Calculated properties

According to SevenNet-l3i5+D3(BJ) (machine-learned potential), Sc7AlN8 (No. 139) has a cell volume V (32 atoms) of 349.2 Å³ and a volume per atom of 10.91 Å³.
According to GGA-PBEsol, Sr2HfZrO6 (No. 53) has a cell volume V of 272.2 Å³ and a number of atoms in the cell of 20.
According to SevenNet-l3i5+D3(BJ) (machine-learned potential), LiSrAs (No. 129) has a volume of the conventional unit cell (6 atoms) of 134.6 Å³.
At the GAM level, L10 PdFe (remark: not the ground state) shows a conventional cell volume (Z = 1) of 29.19 Å³.
At the r2SCAN+SOC level, CsScCdCl6 (P312) shows a volume of the unit cell (9 atoms) of 303.1 Å³ and a volume per atom of 33.67 Å³.
According to GGA-PBE, La2AsN (No. 123) has a unit cell volume of 98.81 Å³, a number of atoms in the cell of 4 and a volume per atom of 24.70 Å³.
According to GGA-PBEsol, NiSi (Pmmn) has a cell volume of 45.29 Å³ and a number of atoms in the cell of 4.
According to r²SCAN, SrCoNiP2 (No. 5) has a unit cell volume (Z = 6) of 499.4 Å³.
At the PET-OMat-S (machine-learned potential) level, MgCdSe2 (No. 186) shows a unit cell volume of 227.3 Å³ and a number of atoms in the cell of 8.
According to BEEF-vdW, Ir4S3OCl4 (No. 156) (remark: doubtful: it relaxed to a cell whose proportions differ from the given one's by over 8%) has a unit cell volume of 245.2 Å³ and a number of atoms in the cell of 12.
At the GGA-PBEsol level, CaMgIn2 (No. 225) shows a volume of the unit cell (16 atoms) of 393.0 Å³.
According to PBE+U, NiBF5 (P4/n) has a unit cell volume (14 atoms) of 160.4 Å³.
At the LDA level, GaAl3N4 (P-43m) shows a cell volume of 83.81 Å³, a number of formula units Z of 1 and a volume per atom of 10.48 Å³.
According to PET-MAD-S 1.6 (machine-learned potential), Bi2GaS4I (C2/m) has a unit cell volume of 425.5 Å³ and a number of atoms in the cell of 16.
At the MACE-MPA-0 (machine-learned potential) level, NbTiO4 (Pc) shows a cell volume (Z = 2) of 123.9 Å³ and a volume per atom of 10.32 Å³.
According to PET-OMAD-S (machine-learned potential), MgCd3Se2Te2 (No. 35) has a conventional cell volume of 491.2 Å³ and a number of formula units Z of 2.